Computed values

At the r²SCAN level, MnSe₈V₄ [#216] shows an average QTAIM atomic volume of Mn of 14.5 Å3, an average QTAIM atomic volume of V of 10.3 Å3 and an average QTAIM atomic volume of Se of 27.5 Å3.
According to r²SCAN, Ag₂AlSc [#194] has an interband imaginary permittivity ε″ at 3 eV of 10 and an interband imaginary permittivity ε″ at 5 eV of 8.2.
At the PBEsol level, InV₂W [#123] shows an atomic volume of 15 Å3/atom.
According to r2SCAN+rVV10, AgP₂S₆Sc [#163] has a one-dimensional rms displacement of Ag atoms at 0 K of 0.067 angstrom, a one-dimensional rms displacement of Sc atoms at 0 K of 0.049 angstrom, a one-dimensional rms displacement of P atoms at 0 K of 0.047 angstrom and a one-dimensional rms displacement of S atoms at 0 K of 0.055 angstrom.
According to r²SCAN, C₄Hf₂NbTa [#74] has an atomic volume of 12 Å3/atom.
According to PET-OMAD-S (machine-learned potential), Ti2SiN [R-3m] has a C44 of 45.42 GPa, a Poisson's ratio (Hill) of 0.336, an aggregate compressional wave velocity V_P of 7.562 km s⁻¹, a transverse wave speed c_T in a polycrystalline solid of 3.759 km s⁻¹ and a Debye characteristic temperature from elastic data of 546.4 K.
At the r2SCAN+rVV10 level, Cl₃KTc [#15] shows an elastic modulus c44 of 11.6 GPa, an elastic modulus c55 of 13.1 GPa, an elastic modulus c66 of 11.7 GPa, an elastic modulus c15 of 0.1 GPa, an elastic modulus c25 of 9.3 GPa and an elastic modulus c35 of 8.5 GPa.
According to r2SCAN+rVV10 shifted to the HSE06 gap, AcAtO [#129] has an ordinary-ray index of refraction at a wavelength of 589 nm of 2.30 and an index of refraction along c at a wavelength of 589 nm of 2.22.